Formula & Symmetry & Functional & Remark & ω$_{max}$(Γ) [1/cm] \\
\hline
Be$_{2}$BO$_{3}$F & R$\bar{3}$c & DFT-r2SCAN & without LO-TO splitting & 1314 \\